Computed values

optB88-vdW gives MnB [Cmcm] (+1.6% biaxial strain in the (010) plane) a density of states within about 0.2 eV of the Fermi level of 0.598 states/eV per atom, a mean Fermi velocity of 2.611 10⁵ m/s, a spin polarisation near the Fermi level of 12.31 % and a largest spin moment on one atom of 1.743 μB.
r2SCAN+SOC gives Ir5RhSi4 [C2/m] (+3.6% biaxial strain in the (001) plane, other dimensions held) a density of states within about 0.2 eV of the Fermi level of 0.235 states/eV per atom.
PBEsol predicts that ordered Hf0.5Ti0.5Ru [P4/mmm] (on the lattice of HfRu2In) has a density of states within about 0.2 eV of the Fermi level of 0.253 states/eV per atom, a mean Fermi velocity of 6.269 10⁵ m/s, a Drude plasma energy (mean over directions) of 4.242 eV, a Drude plasma energy (in the basal plane) of 4.293 eV, a Drude plasma energy (along c) of 4.137 eV and a resistivity times mean free path, ρλ (mean over directions) of 18.76 10⁻¹⁶ Ω m².
PBEsol gives GaHfV [Imma] a density of states within about 0.2 eV of the Fermi level of 0.920 states/eV per atom, a shear modulus (Hill average) of 81.46 GPa, a Young's modulus (Hill average) of 206.9 GPa, a Drude plasma energy (mean over directions) of 3.247 eV, a resistivity times mean free path, ρλ (mean over directions) of 13.21 10⁻¹⁶ Ω m² and a Poisson's ratio (Hill average) of 0.270.